Calculated properties

Crystal & Space group & System & Functional & Remark & Result & experimental value \\
\hline
BaSbAsO6 & P312 & - & LDA & - & B$_{0}$ 112 GPa & - \\
eulytite (Bi$_{4}$Si$_{3}$O$_{12}$) & - & - & r²SCAN & - & electron Fröhlich coupling constant α 4.49; Fröhlich polaron binding energy for electrons 271.1 meV; dimensionless Fröhlich parameter α (holes) 3.95; binding energy of the large hole polaron 236.3 meV; hole large-polaron effective mass 4.062 m_0; ε$_{∞}$ (polaron model input) 3.93 & - \\
LiSr$_{4}$Si$_{4}$N$_{8}$F & P4nc & temperature: 600 K & r²SCAN & - & phonon frequency at 50% of cumulative κ$_{lat}$ (grain size 100 nm) 82 cm-1; phonon frequency at 90% of cumulative κ$_{lat}$ (grain size 100 nm) 451 cm-1 & - \\
Tl(HF)2(AsF6) & C2/m & - & r²SCAN & - & electric field gradient V$_{zz}$ at H 3.63 ×10²¹ V/m²; asymmetry parameter of the electric field gradient at H 0.00; absolute value of eQV_zz/h at the hydrogen nucleus 0.251 MHz; highest-frequency H NQR line 0.188 MHz & - \\
Cu$_{2}$SiS$_{3}$ & Cmc2$_{1}$ & temperature: 300 K & r²SCAN & - & frequency ω at which the normalized cumulative κ$_{L}$ reaches 50% 36 cm-1; frequency ω at which the normalized cumulative κ$_{L}$ reaches 90% 64 cm-1 & - \\
film of D0a TaNi$_{3}$ (010) on tetragonal KGa$_{3}$ (112) & - & - & r²SCAN+rVV10 & this method failed a lab check: work of separation & interfacial work of separation 3.02 J m⁻² & - \\
Y$_{3}$IrIn$_{3}$Si$_{2}$ & P$\bar{6}$2m & - & r²SCAN & - & worst-axis ρ$_{0λ}$ 41.5 ×10⁻¹⁶ Ω m² & - \\
La$_{3}$Ga$_{5}$TaO$_{14}$ & P321 & (10$\bar{1}$1) face, terminated by a half layer of O over Ga and, on the other side, terminated by a half layer of O over La & r²SCAN & - & mean E$_{surf}$ 0.76 J m⁻²; mean tensile surface stress τ (in-plane average) 0.9 N/m & - \\
cubic Na$_{3}$PS$_{4}$ & - & - & r²SCAN & - & shear modulus G 5.2 GPa; Young modulus 14.5 GPa; negative ratio of transverse to axial strain 0.41; density 2.23 g/cc; bulk modulus (K) 26.7 GPa; universal anisotropy index A^U 14 & density = 2.2 g/cm³ (cubic, approximate value) \\
CeSc$_{2}$WO$_{8}$ & Cmmm & - & r²SCAN & - & calculated lowest direct energy gap with spin–orbit effects 1.97 eV & - \\
La$_{2}$Cu$_{2}$Ga$_{3}$ & C2/m & - & r²SCAN & - & mean Bader charge on lanthanum atoms 1.29 e; mean Bader charge on copper atoms -0.58 e; mean Bader charge on gallium atoms -0.47 e & - \\
Pd$_{5}$InAl$_{2}$ & I4/mmm & - & r²SCAN & - & Im ε$_{inter}$ at ħω = 3 eV 8.8; Im ε$_{inter}$ at ħω = 5 eV 5.7 & - \\
La$_{5}$Au & Cm & - & r²SCAN & - & average volume per atom 34.7 Å³ per atom & - \\
Rb$_{2}$LaPaS$_{4}$ & P2/m & - & r²SCAN+rVV10 & - & Drude plasma energy ħΩ_p 0.71 eV; √⟨v_F²⟩ 1.19 ×10⁵ m/s; bulk resistivity × electron mean free path 143 ×10⁻¹⁶ Ω m²; ω$_{p}$,min 0.35 eV; maximum plasma frequency 0.84 eV; resistivity–mean free path product along the best axis 102 ×10⁻¹⁶ Ω m² & - \\
CaGaGe & P63/mmc & (10-10) surface, ending in half a plane of Ca over GaGe & r²SCAN & - & outward relaxation of surface Ca atoms relative to the slab center -0.26 Å & - \\
W$_{3}$MoO$_{12}$ & I4mm & - & HSE & doubtful & extinction coefficient at 589 nm 0.014 & - \\
BaSrZnAs$_{2}$ & Cmc2$_{1}$ & - & GGA-PBEsol & - & lowest zone-center optical phonon frequency (negative if imaginary) 59.45 cm-1; lattice thermal conductivity at 300 K, averaged over x, y and z 1.653 W/(m K); average κ$_{L}$ at 300 K (isotopically pure) 1.658 W/(m K) & - \\
Zr(SeO$_{3}$)$_{2}$ & P2$_{1}$/c & - & r²SCAN & - & bulk modulus divided by modulus of rigidity 1.81; longitudinal speed of sound 4.15 km s⁻¹; shear sound velocity 2.34 km s⁻¹; average elastic wave velocity v$_{m}$ 2.61 km s⁻¹; T$_{D}$ 309 K; minimum lattice thermal conductivity κ$_{min}$ 0.78 W/(m K) & - \\
Al$_{2}$TiCl$_{8}$ & C2/c & - & r²SCAN+U+rVV10 & - & vibrational free energy at 50 K 39 meV per atom; vibrational free energy at 100 K 34 meV per atom; vibrational free energy at 200 K 15 meV per atom; vibrational free energy at 298 K -15 meV per atom; vibrational free energy at 600 K -145 meV per atom; vibrational free energy at 1000 K -377 meV per atom & - \\
1L-WTe$_{2}$/1L-MoSi$_{2}$N$_{4}$ & - & - & r²SCAN+rVV10 with HSE06 band edges & this method failed a lab check: barrier for holes & VBO (MoSi$_{2}$N$_{4}$ relative to WTe$_{2}$) -1.308 eV & - \\
Sc5Ga3 & P63/mcm & - & r²SCAN & - & average volume per atom 21.0 Å³ per atom & - \\
InGaSeS & P3m1 & - & r²SCAN+rVV10 & - & calculated band gap 0.96 eV & - \\
C$_{5}$H$_{9}$N$_{2}$NaO$_{6}$ & P$\bar{1}$ & - & r²SCAN+rVV10 & - & E above hull 273 meV per atom; cohesive energy per atom 4.44 eV atom⁻¹; density 1.67 g/cc & - \\
C14 HfAl$_{2}$ & - & (10$\bar{1}$1) face, terminated by 2 Al over Al & r²SCAN & - & E$_{vac}$ − E$_{F}$ 4.41 eV & - \\